DFT results

When ordered CdS0.4Se0.6 in R3m is calculated with r2SCAN+D4+SOC, the computed electronic band gap is 0.94 eV.
When Pnma CaMnO3(100) on P21/m ZrS3(001) is calculated with r2SCAN+rVV10 with HSE06 band edges, the valence band offset of the film with respect to the substrate is -0.664 eV and the conduction band offset of the film with respect to the substrate is -0.720 eV.
We ran r2SCAN on a Cu2ZnSiSeS3(010) slab in Cm and found that its surface energy is 0.61 J m⁻².
When Mg2Ni3Ir in R-3m is calculated with r2SCAN, the nickel 3d density of states at the Fermi energy per eV per nickel atom is 0.95 and the iridium 5d density of states at the Fermi energy per eV per iridium atom is 0.94.